crystal & symmetry & system & method & remark & result & experiment \\
\hline
IrMg$_{8}$Ge$_{2}$ & C2/m & - & r²SCAN & - & unscreened plasma energy of the conduction electrons 3.09 eV; smallest principal value of unscreened ħω_p 2.08 eV; ħω of the lowest plasmon 13.42 eV; solar absorptance of an opaque sample 43 %; daylight transmittance of a 10 nm film 14 %; width of the hyperbolic frequency range 0.00 eV & - \\
CoMoTa & Ima2 & - & r²SCAN & - & DOS at the Fermi level 1.00 per eV per atom & - \\
Ga$_{3}$B$_{3}$As$_{4}$Sb$_{2}$ & P3m1 & - & PET-OMat-S (machine-learned potential) & - & lowest optical-branch frequency at the BZ center (negative for an imaginary mode) 37.59 cm-1 & - \\
FeMnGe & P$\bar{6}$2m & - & r²SCAN & - & CIE L* 80; a* -1; CIELAB b* 4; C* value in CIELAB color space 5 & - \\
VKP$_{2}$S$_{7}$ & C2 & - & r²SCAN & - & constant-volume specific heat (Cv, 298 K) 0.624 J g⁻¹ K⁻¹ & - \\
Fe2OF3 & Imma & - & r2SCAN+U & - & saturation magnetisation μ_0M_s 0.17 T & - \\
Hf on CdS(10-10) & - & - & r2SCAN with HSE06 band edges & this method failed a lab check: a barrier's change between two contacts on one III–V crystal; this method failed a lab check: a barrier's change between two nitrides or other such compounds on Si or Ge & Schottky barrier Φ$_{n}$ 0.02 eV; Schottky barrier Φ$_{p}$ 2.14 eV & - \\
Sn$_{13}$Pt$_{4}$Ca$_{7}$ & P4/m & - & r²SCAN & - & mean Bader basin volume V$_{Bader}$ of Ca 15.2 Å3; mean Bader basin volume V$_{Bader}$ of Pt 27.9 Å3; mean Bader basin volume V$_{Bader}$ of Sn 30.2 Å3 & - \\
GaRh$_{3}$CaGe & P$\bar{6}$m2 & neutral antisite Ga on the Ge sublattice, 36-atom host supercell & GGA-PBEsol & - & mean density of states in a window of roughly ±0.4 eV centred on E$_{F}$ 0.516 states/eV per atom & - \\
monoclinic silicon arsenide & - & Ge atom occupying an As lattice site, Wyckoff site 4i, x = 0.33, y = 0, z = 0.33 & HSE & - & acceptor ionization energy (0/−) 0.29 eV; (0/−) defect level below the bottom of the conduction band 1.23 eV & - \\
CaPd2Zn2 & I4/mmm & - & r²SCAN & - & calcium electric field gradient (V$_{zz}$) 0.95 ×10²¹ V/m²; quadrupole asymmetry parameter for calcium 0.00; magnitude of the Ca quadrupole coupling constant 0.935 MHz; max. NQR freq. (Ca) 0.200 MHz & - \\
Co$_{2}$MgF$_{6}$ & R3 & - & r2SCAN+U & - & Co 3d orbital occupancy per atom 7.1; occupied Co 3d band center relative to the valence band maximum -2.24 eV; F 2p orbital occupancy per atom 5.8; occupied F 2p band center relative to the valence band maximum -3.95 eV & - \\
Ni$_{9}$CrGe$_{2}$ & P4/mmm & - & r²SCAN & - & G-modulus 93 GPa; elastic modulus 242 GPa & - \\
Co$_{6}$NiGe & P$\bar{6}$m2 & -1.5% biaxial strain parallel to (0001) & HSE & doubtful: the run may have ended in a false, metastable or unconverged electronic or spin state & mean density of states in a window of roughly ±0.2 eV centred on E$_{F}$ 0.312 states/eV per atom; spin polarization near E$_{F}$ -24.56 %; largest single-site spin moment (m$_{max}$) 1.990 μ_B & - \\
SiO$_{4}$Se (100) surface & Pna2$_{1}$ & - & r2SCAN+rVV10 & perhaps lowered by a distortion & surface energy σ 0.6 J/m^2 & - \\
Cs2PbF2I4 & I4/mmm & - & HSE & - & crystallographic density D$_{x}$ 4.359 g cm⁻³; mean nearest-neighbour distance 2.900 angstrom; cell length a 8.337 angstrom; cell parameter along the c axis 11.16 angstrom; average I-site bond length (first coordination sphere) 2.917 angstrom & - \\
C8H8O4Zn & P-1 & holes & r2SCAN + SOC & The holes are so heavy that they may hop rather than move in bands, which the calculation assumes & (S²σ/τ)_max at T = 300 K 5.4 ×10¹⁰ W/(m K² s); (S²σ/τ)_max at T = 600 K 5.5 ×10¹⁰ W/(m K² s); (S²σ/τ)_max at T = 900 K 4.7 ×10¹⁰ W/(m K² s) & - \\
fluorite-type CoSi2 & Fm-3m & at 600 K & r²SCAN & - & frequency below which phonons contribute 50% of κ$_{L}$ 137 cm-1; frequency below which phonons contribute 90% of κ$_{L}$ 306 cm-1 & - \\
Cs$_5$TaS$_4$Br$_2$ & Amm2 & - & r2SCAN+rVV10 & - & ΔE$_{f}$ -1.6 eV atom⁻¹ & - \\
rhombohedral aluminum carbide & - & temperature: 300 & HSE & - & highest principal lattice thermal conductivity at 300 K from the Peierls–Boltzmann equation with the HSE06 hybrid functional 29.62 W/(m·K); HSE06-BTE average κ$_{lat}$ at 300 K with no isotope scattering 29.41 W/(m·K); four-phonon scattering fraction for heat-carrying phonons at 300 K (BTE, HSE06) 4.0 %; phonon mean free path at 50% cumulative lattice thermal conductivity at 300 K (BTE, HSE06) 56.1 nm; a-axis lattice thermal conductivity at 300 K (BTE, HSE06) 29.62 W/(m·K); κ$_{lat}$ along the b axis at 300 K from the phonon Boltzmann equation in HSE06 29.62 W/(m·K) & - \\
IrNiNb & P6$_{3}$/mmc & - & r²SCAN & - & λ$_{dip}$ (reflectance) 620 nm; reflectivity at the dip wavelength 48 % & - \\
C$_{4}$H$_{6}$I$_{2}$S$_{3}$ & P2$_{1}$/c & - & r2SCAN+rVV10 & - & E above hull 80 meV atom⁻¹; cohesive energy per atom 3.85 eV atom⁻¹; crystallographic density D$_{x}$ 2.77 g cm⁻³; SOC-corrected formation energy -0.047 eV atom⁻¹ & - \\
WUC$_{2}$ (001) surface & Pnma & slab thickness = 5.5 Å & PBEsol+SOC & - & theoretical energy gap 0.0 eV & - \\
C$_{15}$H$_{10}$BrClO$_{2}$S & P$\bar{1}$ & - & r2SCAN+rVV10 & - & sulfur electric field gradient (V$_{zz}$) -19.7 ×10²¹ V/m²; quadrupole asymmetry parameter for sulfur 0.16; magnitude of the S quadrupole coupling constant 33.1 MHz; max. NQR freq. (S) 16.6 MHz; bromine electric field gradient (V$_{zz}$) 74.2 ×10²¹ V/m²; quadrupole asymmetry parameter for bromine 0.08 & - \\
Ta2Co2AlSb & I-42d & at 600 K & r²SCAN & - & phonon frequency at 50% of cumulative κ$_{lat}$ (grain size 100 nm) 81 cm-1; phonon frequency at 90% of cumulative κ$_{lat}$ (grain size 100 nm) 168 cm-1 & - \\
Fe$_{2}$V$_{4}$Zr$_{3}$ & P$\bar{1}$ & - & r²SCAN & - & compression modulus 120 GPa & - \\
Mo$_{6}$Fe$_{4}$Ca$_{3}$O$_{24}$ & P$\bar{1}$ & - & r2SCAN+U & - & mean net atomic charge of Ca from Bader analysis 1.64 e; mean net atomic charge of Fe from Bader analysis 1.55 e; mean net atomic charge of Mo from Bader analysis 2.68 e; mean net atomic charge of O from Bader analysis -1.13 e & - \\
Cu$_{5}$AuAg$_{2}$ & Amm2 & - & PET-OMat-S (machine-learned potential) & - & compression modulus 124 GPa & - \\
Zn$_{9}$Cu$_{2}$Ba & I4$_{1}$/amd & - & r²SCAN & - & R at λ = 450 nm 69 %; R at λ = 550 nm 70 %; R at λ = 633 nm 69 %; R at λ = 650 nm 68 % & - \\
Sn$_{2}$BaF$_{10}$ & C2/c & - & HSE & - & theoretical energy gap 6.9 eV & - \\
CdZn3S4 & P-43m & Zn vacancy, in the growth that favours it most & r2SCAN with HSE06 band edges & - & defect formation energy at the valence band maximum (q = +4) 1.70 eV; defect formation energy at the valence band maximum (q = +3) 1.48 eV; defect formation energy at the valence band maximum (q = +2) 1.46 eV; defect formation energy at the valence band maximum (q = +1) 2.25 eV; defect formation energy at the valence band maximum (q = 0) 2.63 eV; defect formation energy at the valence band maximum (q = -1) 3.23 eV & - \\
altaite (lead telluride) & - & - & r2SCAN+rVV10 & - & E above hull 0.0 meV atom⁻¹; cohesive energy per atom 3.29 eV atom⁻¹; crystallographic density D$_{x}$ 8.13 g cm⁻³; SOC-corrected formation energy -0.394 eV atom⁻¹ & cohesive energy = 465 kJ/mol (heats of formation), density = 8.16 g/cm³ (300 K), formation enthalpy = -70.7 kJ/mol (298 K) \\